orthorhombic HgMg3O4 [Pmn21] | HSE | computed smallest valence-to-conduction band separation at the same k-point 2.67 eV | computed electronic band gap Eg with SOC included 2.54 eV | computed smallest direct gap including spin–orbit coupling (SOC) 2.65 eV
hexagonal Cu2Rh3Sb [P-62m] | r²SCAN | modulus of rigidity 80 GPa | Young's modulus (Y) 213 GPa
aragonite CaCO3 [Pnma], O vacancy, site 8d at 0.09 0.03 0.82 | r²SCAN with HSE06 band edges | 300 K emission peak width (FWHM) for capture of a CBM electron by the +1 charge state 1.07 eV
V2CuAu3 [Pm] | GGA-PBEsol | mean separation ⟨d⟩ between gold and its 10 closest neighbors 2.764 Å | mean separation ⟨d⟩ between copper and its 10 closest neighbors 2.752 Å
thortveitite-type Sc2Ge2O7 [C2/m] | rigid-ion Morse (force field) | volume per atom 12.6 Å³/atom
cubic Rh2ZnSe4 [Fd-3m], nitrogen substituting for selenium (NSe) | r²SCAN with HSE06 band edges | (1+/0) donor level above the valence band 0.56 eV | (1+/0) donor level below the conduction band 0.77 eV | (0/1-) acceptor level above the valence band 0.60 eV | (0/1-) acceptor level below the conduction band 0.73 eV
monoclinic Ni5Nb3Sb5 [C2] | r²SCAN | minimum Nb–Ni interatomic distance 2.43 Å | minimum Ni–Sb interatomic distance 2.51 Å
Nb4Se3S [P-6m2], at 5 GPa | HSE12s+SOC (remark: doubtful: the average over energy may be far from the value at the Fermi level itself, and can even change the other way) | density of states within about 0.2 eV of the Fermi energy 0.409 states/eV per atom
monoclinic SnIn [P21/m] | r²SCAN (remark: metallic, and in good metals electrons carry most of the heat) | ratio of bulk modulus to shear modulus 2.75 | speed of longitudinal sound waves 3.13 km s⁻¹ | transverse sound velocity 1.55 km s⁻¹ | Debye-averaged speed of sound 1.74 km s⁻¹ | Debye temperature θD 172 K | minimal lattice thermal conductivity (k_min) 0.38 W/mK
monoclinic Nb3HfMg2N6 [C2/m] | r²SCAN | mass density 7.67 g/cm³
monoclinic Ta2FeZn2O8 [C2/c] | HSE | ε_inf 4.24 | refractive index (RI) 2.06 | optical birefringence 0.074 | below-gap reflectance 0.120 | electronic polarizability volume 18.3 Å³ per formula unit
scottyite (Cu2BaSi2O7), (0 0 1) surface plane, terminated by 2 O over BaO2 (out of BaSi2O2), O, 2 Si (out of BaSi2O2) and 2 Cu, from the bulk band edges | HSE | surface ionization energy 8.31 eV
monoclinic HfSc5N5 [C2/m], interstitial nitrogen (N_i) diffusion, path: the easiest | r²SCAN on a learned potential's paths | activation barrier for hopping 4.53 eV
RbInI4 [R3c] | r²SCAN+rVV10 | E_f -1.02 eV per atom
orthorhombic Hf4N [Cmce], P = 7.5 GPa | MS-PBEl | density of states within about 0.2 eV of the Fermi energy 0.580 states/eV per atom
Ti3W7N12 [P-31m] | r²SCAN | E_f -0.79 eV per atom
monoclinic Cd2Na3SbO6 [C2/m] | r²SCAN | me* 0.32 m_e
tetragonal Pr4Na5Ge4O16F [I-4] | r²SCAN | 298 K rms displacement ⟨u_c²⟩^(1/2) of oxygen atoms 0.102 Å | square root of the mean-square displacement (MSD) of O along an axis normal to c at 298 K 0.102 Å | 298 K rms displacement ⟨u_c²⟩^(1/2) of fluorine atoms 0.144 Å | square root of the mean-square displacement (MSD) of F along an axis normal to c at 298 K 0.099 Å
trigonal CoNaRb2H6 [P-3m1] | AM05 | computed minimum direct band gap 1.778 eV
cubic Co2W4C [Fd-3m] | r²SCAN | minimum W–C interatomic distance 2.12 Å | minimum W–Co interatomic distance 2.42 Å
cubic pyrochlore Re2Cd2O7 | r²SCAN, corrected for spin-orbit coupling | E_f -1.54 eV per atom
CaSO3 [P63] | HSE | computed energy band gap 4.12 eV
rhombohedral Ta2Ti2HfN5 [R-3m] | r²SCAN | E_f -1.55 eV per atom
tetragonal Al4Co5Fe [P4/mmm] | PET-OMat-S (machine-learned potential) (remark: without LO-TO splitting) | highest-frequency Γ mode without LO–TO splitting 392 1/cm